Simulation summary

We ran r2SCAN+rVV10 on Bi<sub>4</sub>Ca<sub>2</sub>Sr<sub>3</sub> (P2<sub>1</sub>/c, no. 14) and found that its b-axis electron effective mass is 0.32 m0, its m<sub>e</sub>* at 9° from c is 0.73 m0 and its electron mass in a direction 9° away from the perpendicular to the b–c plane is 6.7 m0. We ran r²SCAN on PuTm<sub>6</sub>O<sub>12</sub> (R-3, no. 148) and found that its m<sub>e</sub>* in the ab plane is 30 m0 and its electron effective mass m<sub>e</sub>* along the c direction is 34 m0.